Reported measurements

composition & method & ordered moment [μB] \\
\hline
CoO (tetragonal, for Co) & experiment & 3.8 \\
Mn3Pt (triangular structure, for Mn) & experiment & 3 \\
URhSi (for U) & experiment & 0.5 \\
Fe3Si (average Fe moment, for Fe) & experiment & 1.5 \\
TbCoSi2 (Cmcm, CeNiSi2 type, for Tb, 4.2 K) & experiment & 8.62 \\
NaFe4Sb12 (powder, filled skutterudite, for Fe, 2 K) & experiment & 0.6 \\
CoPt3 (Pm-3m, Cu3Au type, atomically ordered, for Co) & experiment & 1.64 \\
CrPt3 (ordered alloy, for Cr, 300 K) & experiment & 2.22 \\
Co2MnSn (Heusler, for Co) & experiment & 0.75 \\